First-principles data

At the r²SCAN level, Ba1 P3 (C2/m) (remark: may be too low, without LO-TO splitting) shows an ω$_{max}$ of 436 cm^-1. According to r²SCAN with HSE06 band edges, S on In's site in CaIn2S4 (Cccm) (remark: further charges may be stable) has a 300 K emission peak width (FWHM) for capture of a CBM electron by the 0 charge state of 0.44 eV. At the r²SCAN+rVV10 level, a hexagonal C(0001)/orthorhombic SiS$_{2}$(100) stack shows a shortest distance across the interface of 3.35 Å and an interface dipole potential step ΔV of -0.10 eV. According to r²SCAN, Cs2 O6 Pt1 Tl2 (C2/m) has a closest Pt–O contact distance of 2.02 Å, a closest Tl–O contact distance of 2.33 Å and a closest Cs–O contact distance of 2.97 Å. According to HSE, As3 Na5 Si1 (P2$_{1}$/c) has a computed electronic band gap of 1.6 eV. According to PET-OMat-S+D3(BJ) (machine-learned potential), CsK2RhO2 (I4/mmm) (+1% biaxial strain in the (001) plane) has a cell volume per atom of 24 Å3/atom. At the RS-DDH level, CH$_{4}$N$_{2}$S (P4/nmm) shows a computed smallest valence-to-conduction band gap at the same k-point of 6.597 eV. According to SOGGA, BaPbNb2O6 (Fm-3m) (at 7.5 GPa) has a D(E) averaged from about 0.2 eV below to about 0.2 eV above E$_{F}$ of 0.283 states/eV per atom. At the r²SCAN+SOC level, the Ge1 La1 Ru2 Si1(100) surface (I4mm) (4.2 Å thick film) shows a work function of 4.1 eV. According to r²SCAN, amorphous Co63B19Fe13Cr5 (remark: a learned potential made the glass) has a mass density (ρ) of 8.064 g cm⁻³, a mean number of nearest neighbours of 12.247, an avg. bond length of 2.434 Å and a formation energy per atom of 0.050 eV per atom. At the PET-OMat-S (machine-learned potential) level, BaAg2GeSSe3 (P1) (-1% uniaxial strain along [100]) (remark: without LO-TO splitting) shows a maximum zone-center phonon frequency (no LO-TO splitting) of 346 cm^-1. According to r²SCAN+rVV10, the Ca1 Cl1 H1 O1(10$\bar{1}$3) surface (P6$_{3}$mc) has a specific surface energy of 0.6 J/m². At the r²SCAN level, Bi1 Cs3 F8 (P6$_{3}$mc) shows a computed lowest direct bandgap of 1.44 eV and a computed band gap in the presence of spin-orbit coupling of 1.48 eV. According to r²SCAN+rVV10, Bi1 Se3 Y1 (R3m) has an elastic constant C$_{11}$ of 85.4 GPa, an elastic constant C$_{12}$ of 24.3 GPa, an elastic constant C$_{13}$ of 16.7 GPa, an elastic constant C$_{33}$ of 43.4 GPa, an elastic constant C$_{44}$ of 14.9 GPa and an elastic constant C$_{14}$ of -6.2 GPa. According to r²SCAN, beta-BaP$_{2}$O$_{6}$ has a closest P–O contact distance of 1.48 Å and a closest Ba–O contact distance of 2.77 Å. At the r²SCAN+rVV10 level, Ba2 Co1 Fe1 La4 (R3m) (1/1 superlattice) shows a D(E) averaged from about 0.4 eV below to about 0.4 eV above E$_{F}$ of 1.054 states/eV per atom. At the WC level, a neutral Al vacancy (site 2 of 2) in Y4Al2O9 (P21/c) (60-atom cell, from the pure elements) (remark: doubtful: it includes the strain energy of another functional's geometry) shows a formation enthalpy of 12.0 eV. According to r²SCAN, Ca2 Cu3 In5 (Cmc2$_{1}$) has a maximum ρλ over the transport axes of 42.8 ×10⁻¹⁶ Ω m². At the r²SCAN level, Mn1 Rh3 Ti2 (Cmmm) shows an ε′(633 nm) of 7.6 and an imaginary dielectric function ε$_{2}$(633 nm) of 24. At the r²SCAN+rVV10 level, a cubic LiBr(100)/orthorhombic Bi$_{2}$S$_{3}$(100) stack shows an interfacial work of separation of 0.303 J/m², a shortest distance across the interface of 2.55 Å and an interface dipole potential step ΔV of 0.188 eV. According to HSE06 with spin–orbit coupling, p-type conduction in Ge1 O5 Sr3 (P4/ncc) has a max. power factor/τ (T = 300 K) of 45 ×10¹⁰ W/(m K² s), a max. power factor/τ (T = 600 K) of 58 ×10¹⁰ W/(m K² s) and a max. power factor/τ (T = 900 K) of 61 ×10¹⁰ W/(m K² s). According to r²SCAN+rVV10, C$_{16}$H$_{18}$O$_{2}$S (P2$_{1}$) has an energy above the convex hull of 170 meV/atom, an atomisation energy per atom of 4.83 eV per atom and a calculated density of 1.35 g cm⁻³. At the HSE level, Sr4V4O11 (C2/c) shows a computed lowest direct bandgap of 1.68 eV, a calculated density of 5.19 g cm⁻³ and an energy relative to competing phases of 36 meV/atom. At the r²SCAN+rVV10 level, a tetragonal TaO$_{2}$(100)/tetragonal TiH$_{2}$(101) stack shows an interfacial work of separation of 1.52 J/m², a shortest distance across the interface of 1.85 Å and a contact potential difference Φ(TaO$_{2}$) − Φ(TiH$_{2}$) of 0.82 eV.